Crystal  Space group  Theory  Remark  Excess enthalpy over a mechanical mixture of P21/m VSeBr and P21/m VSeCl [meV atom⁻¹]
V₄Se₄BrCl₃  Cm, #8  r2SCAN+D3(BJ)  doubtful: the cell and its end members may not have kept one structure  1.906